Calculated properties

crystal, space group, theory, remark, result
(NH4)2PdCl4, P422, HSE06+D3, -, net magnetic moment 0.00 μB/formula unit
D022 TaPd3, -, optB88-vdW, -, magnetic moment 0.00 μB per formula unit
Cu5CdBr12, C2/m, r2SCAN+U+rVV10, -, total spin moment 0.00 μB per formula unit
NaSrBi, #189, HSEsol, -, total magnetic moment 0.00 μB/formula unit
AgMnTe3, #148, r2SCAN+rVV10, -, total magnetic moment 2.61 μB/formula unit
Pd3Ni, #194, SCAN+rVV10, -, magnetic moment 2.12 μB per formula unit
HfVTi2S8, #156, HSE06, another spin order may be lower, magnetic moment 1.00 μB per formula unit
Mg2Zr, I4/mmm, r²SCAN, -, total spin moment 0.00 μB/formula unit
RbK2PrV2O8, #12, r²SCAN, 4f moments left out, total spin moment 0.00 μB/formula unit
half-Heusler MgPdSb, -, r²SCAN, -, magnetic moment 0.00 μB per formula unit
Mn3Ta2O8, #88, PBE+U, in its own antiferromagnetic order, total magnetic moment 0.00 μB per formula unit
Fe3Co, #123, PBE, -, net magnetic moment 9.38 μB per formula unit
Ca2Si5N8, Cc, r2SCAN+rVV10, -, magnetic moment 0.00 μB per formula unit
SbVS4, #187, PBE+D3(BJ), another spin order may be lower, magnetic moment 0.75 μB/formula unit
TiRhNi2, #123, r²SCAN, -, net magnetisation per formula unit 0.71 Bohr magnetons
PbGdCuSe3, Cmcm, r2SCAN+rVV10, -, net moment 0.00 μB/formula unit
Ba3Nb4O13, I4/mmm, r²SCAN, -, net moment 0.00 μB/formula unit
dipotassium hexafluoronickelate, #225, r2SCAN+rVV10, -, net magnetic moment 0.00 μB per formula unit
orthorhombic aluminium molybdate, -, HSE06, -, total magnetic moment 0.00 μB per formula unit
Sr8Ca7AuO16, C2/m, r2SCAN0, -, magnetic moment 1.00 μB/formula unit
Ba6Ni3Sc2IrO18, #166, r2SCAN+U, -, total magnetic moment 0.00 μB per formula unit
Ti9Os3Rh4, #221, r²SCAN, -, net moment per formula unit 0.00 μB
VTcCl6, P312, r2SCAN+U, -, magnetic moment 0.00 μB/formula unit
YMn2GeSi, #107, HSE06, other calculations of this phase find no net moment, magnetic moment 6.98 μB per formula unit